## LaIn₄ (Imma)
r²SCAN results
average net Bader charge per La atom: 1.30 e
average net Bader charge per In atom: -0.33 e

## Sc₂TeS (R3m)
r²SCAN results
average net Bader charge per Sc atom: 1.55 e
average net Bader charge per Te atom: -1.30 e
average net Bader charge per S atom: -1.79 e